Calculated properties

According to DFT-r2SCAN, sodium plutonium oxide (NaPuO₃) (space group #62) has an effective density of valence states at 300 K of 5.8e+19 per cm³, a distance to the next valence band of its spin of 0.06 eV and a distance to the valence top of the other spin of 1.31 eV. At the HSE06+SOC level, platinum selenide (PtSe₄) (space group #14) shows a undoped Seebeck coefficient (third, 300 K) of -14 μV/K, a undoped Seebeck coefficient (third, 600 K) of -43 μV/K and a undoped Seebeck coefficient (third, 900 K) of -67 μV/K. At the DFT-r2SCAN level, intermetallic Nb₂MoIn (space group #123) shows a bulk modulus of 166 GPa. According to r2SCAN+D3(BJ), K5CuO4 (space group C2/m) has a mean electron mass of 5.87 electron masses. At the r2SCAN+rVV10 level, a-Al–Hf–Sr–O (31.1 at.% Al, 4.8 at.% Hf, 4 at.% Sr and 60.2 at.% O) (remark: a learned potential made the glass) shows a Cahill-Pohl minimum thermal conductivity at 300 K of 1.2 W/(m K), a Cahill-Pohl minimum thermal conductivity at high temperature of 1.4 W/(m K), a longitudinal speed of sound of 6.28 km/s and a transverse speed of sound of 3.46 km/s. According to r2SCAN-L, RuIrCo (space group Pmm2) (remark: doubtful) has a reflectance at 589 nm of 75.94 %, a refractive index at 589 nm of 3.072, an extinction coefficient at 589 nm of 5.873, a refractive index at 193 nm of 0.863 and an extinction coefficient at 193 nm of 2.060. At the EAM (force field) level, intermetallic WMo₆ (space group #139) (remark: without LO-TO splitting) shows a top optical phonon of 247 cm⁻¹. At the DFT-r2SCAN level, the (0001) surface plane of titanium carbide (Ti₆C₅) (space group #164) shows a surface energy of 1.53 J/m².